First-principles data

Crystal	Space group	System	Theory	Remark	Result
Cu2(PO4)F	C2/c	-	r²SCAN shifted to the HSE06 gap	-	refractive index in the long-wavelength limit 1.81; electronic dielectric constant 3.27; n(589 nm) 1.85; optical birefringence (λ → ∞) 0.042; birefringence value (Δn) at λ = 589 nm 0.050; V_d 24
CsAg3Cl4	Cmmm	-	hybrid DFT (HSE06)	-	calculated minimum direct band gap 2.47 eV; calculated band-gap energy (incl. SOC) 2.25 eV
La2NiGeO6	P2_1/c	-	r²SCAN+U	-	elastic stiffness C46 4.6 GPa
CsTm(SeO3)Cl2	P2_1/c	-	DFT (r2SCAN)	-	elastic stiffness C11 101 GPa; elastic stiffness C12 21.7 GPa; elastic stiffness C13 10.2 GPa; elastic stiffness C22 99.1 GPa; elastic stiffness C23 5.8 GPa; elastic stiffness C33 28.5 GPa
HfOsSi	P-62m	-	DFT (r2SCAN)	-	electric field gradient V_zz at Hf -8.30 ×10²¹ V/m²; unsigned quadrupole coupling constant (QCC) of Hf 676 MHz; highest ν_NQR(Hf) 143 MHz
BaSr3In4As4	I4mm	-	DFT (r2SCAN)	-	volumetric mass density 5.039 g/cm3; nearest-neighbor distance averaged over all atoms 2.756 Å; cell parameter a 6.357 Å; unit-cell parameter c 18.91 Å; mean nearest-neighbour distance of As 2.550 Å
kesterite Ag2ZnSiSe4	-	-	r²SCAN + spin-orbit coupling	-	undoped conductivity σ along lattice vector a divided by scattering time τ at 900 K 0.0024 ×10¹⁸ per Ω m s; intrinsic c-axis conductivity per unit relaxation time (σ_c/τ) at T = 900 K 0.0024 ×10¹⁸ per Ω m s
Y6P5Te	C2/m	-	DFT (r2SCAN)	-	Bader volume averaged over Y sites 15.3 Å^3; Bader volume averaged over P sites 31.6 Å^3; Bader volume averaged over Te sites 37.0 Å^3
V5Ag	P2/m	-	hybrid DFT (HSE06)	-	calculated band gap 0.00 eV
BiMgO(PO4)	P2_1/c	at 600 kelvin	DFT (r2SCAN)	-	50% thermal conductivity accumulation frequency 45 cm^-1; 90% thermal conductivity accumulation frequency 264 cm^-1
ZrSiO4	I41/amd	Al on Si's site next to N on O's site	hybrid DFT (HSE06)	the host may rearrange around Al_Si–N_O(+2)	metastable (2+/+) charge transition level above the VBM 2.88 eV; metastable (2+/+) charge transition level below the CBM 3.57 eV
VCuAl2	P4/mmm	-	hybrid DFT (HSE06)	-	near-Fermi-level density of states (DOS, window half-width ≈ 0.2 eV) 0.239 states/eV per atom; mean Fermi speed 5.076 10⁵ m/s; G_Hill 92.27 GPa; E_VRH 227.4 GPa; stiffness matrix element C11 252.8 GPa; stiffness matrix element C12 82.88 GPa
NaPu(SO4)2	I-4	-	DFT (r2SCAN)	-	enthalpy of formation -2.11 eV/atom
MgCdSb4	F222	temperature: 600, bands: hse06, carriers: holes, doping: 19	AMSET without the carriers' screening of phonons (r²SCAN's bands fitted to HSE06's, with spin-orbit coupling)	-	fraction of hole scattering due to polar phonons in the pure crystal at 600 K 85 %; hole POP scattering rate at 600 K (undoped crystal) 57.2 per ps; p-type Seebeck coefficient S (10¹⁹ cm⁻³, 600 K, AMSET) 452 μV/K
VMnP	Pnma	-	DFT (r2SCAN)	-	volumetric mass density 6.34 g/cm3; energy above the convex hull of competing phases -39 meV per atom; E_coh 4.51 eV/atom; total DOS at the Fermi energy 0.60 per eV per atom
Fr2TaCl6	Fm-3m	-	PET-MAD-S 1.6 (machine-learned potential)	-	enthalpy of formation -1.92 eV/atom